Formula & Symmetry & Theory & Result \\
\hline
Cd$_4$CuAs$_3$ & P-6m2 & PET-OMat-S (machine-learned potential) & cell volume V 184.3 Å³; number of formula units Z 1 \\
Cd$_2$Zn$_2$RhY & Imm2 & CAM-B3LYP & unit cell volume 215.3 Å³; number of formula units Z 2; volume per atom 17.94 Å³ \\